Cd2Zn2S3Se in Fmm2, As-for-S substitution (As_S) (site 2 of 2), 1 of 12 replaced
functional: DFT (LDA)
remark: doubtful: it includes the strain energy of another functional's geometry
substitution energy: 2.41 eV

TaZn3 in P4/mmm, W-for-Ta substitution (W_Ta), 1 of 8 replaced
functional: rev-vdW-DF2
remark: doubtful: it includes the strain energy of another functional's geometry
substitution energy: 0.91 eV

Ga6NP3As2 in Pm, Si-for-Ga substitution (Si_Ga) (site 5 of 6), 1 of 12 replaced
functional: DFT (PBEsol)
substitution energy: 0.37 eV

La2NiGa8 in Cmmm, Sc substituting for La, 1 in 6
functional: DFT (r2SCAN)
substitution energy: -0.08 eV